First-principles data

Compound; Space group; Case; Method; Remark; Result
O3 P1 S1 Tl3; P6_3; -; r2SCAN+rVV10; -; "electron DOS mass mde 0.61 m₀; effective DOS Nc (T = 300 K) 1.2e+19 cm⁻³; spacing of the two lowest CBs 0.46 eV; effective mass (holes) 1.5 m₀; density-of-states mass md* for holes 3.1 m₀; effective DOS Nv (T = 300 K) 1.4e+20 cm⁻³"
B3 Cr1 Ti1; Cmcm; -; r2SCAN meta-GGA; -; "Ti 3d contribution to N(EF) in states per eV per Ti atom 0.54; Cr 3d contribution to N(EF) in states per eV per Cr atom 1.43; B 2p contribution to N(EF) in states per eV per B atom 0.088"
Ir4 Mg1 Y1; F-43m; recoil-free γ-ray resonance absorption by iridium-193; r2SCAN meta-GGA; -; isomer shift (IS) at the Ir site relative to Ir metal 1.03 mm/s
Co1 Ni1 Se4; Pnma; -; r2SCAN meta-GGA; -; ΔEf -0.29 eV/atom
Ca2Pd9Sn3; Cmcm; -; r2SCAN meta-GGA; -; "average Bader charge of Ca 1.44 e; average Bader charge of Pd -0.51 e; average Bader charge of Sn 0.57 e"
Ca1 Cd2 Sb2; P-3m1; -; HSE06 + spin-orbit coupling; -; "intrinsic conductivity normalised by the relaxation time τ at room temperature 2.2e-05 ×10¹⁸ per Ω m s; intrinsic conductivity normalised by the relaxation time τ at 600 K 0.019 ×10¹⁸ per Ω m s; intrinsic conductivity normalised by the relaxation time τ at 900 K 0.25 ×10¹⁸ per Ω m s"
Br6 Na1 Rb2 Yb1; Fm-3m; -; r2SCAN+rVV10; -; "electron DOS mass mde 9.0 m₀; effective DOS Nc (T = 300 K) 6.8e+20 cm⁻³; spacing of the two lowest conduction bands in the spin channel of the CBM 4.51 eV; effective mass (holes) 1.9 m₀; density-of-states mass md* for holes 5.6 m₀; effective DOS Nv (T = 300 K) 3.3e+20 cm⁻³"
In1 Pd3 Sr4; Pmm2; -; r2SCAN meta-GGA; -; "ε2^inter(3 eV) 7.6; ε2^inter(5 eV) 2.6"
F6 In1 Pu1; Fm-3m; -; r2SCAN meta-GGA; -; ΔEf -3.40 eV/atom
C3 Ti1 Zr2; Immm; -; HSE06 hybrid DFT; doubtful: it includes the strain energy of another functional's geometry; ΔEf -0.94 eV/atom
Pt1 Ti1 V1 Zn1; F-43m; -; r2SCAN meta-GGA; -; ΔEf -0.65 eV/atom
a-Zr0.8Sc0.2O1.9/4H-SiC; -; -; r2SCAN with hybrid band edges; a learned potential made the glass; VBO (barrier for holes from the semiconductor into the insulator) 2.132 eV
zinc-blende ZnSe; F-43m; +1.8% shear strain between [110] and [001]; r2SCAN meta-GGA; -; "mean NN distance 2.446 Å; shortest center-to-vertex distance in the Zn coordination polyhedron 2.446 Å; maximum first-shell bond length around zinc 2.460 Å"
Ba2 O12 Rb3 Re1 Si1 W1; P-1; -; r2SCAN0; -; static k value 6.1
Ge2 Si2 Ti1 W1; F222; -; r2SCAN meta-GGA; -; electronic density of states near the Fermi level (within about 0.4 eV) 0.314 states/eV per atom
Pnnm InS(010) on I-42d AgInSe2(110); -; -; r2SCAN+rVV10; -; "interfacial work of separation 0.64 J m⁻²; shortest distance across the interface 2.47 Å; interfacial dipole shift 0.77 eV"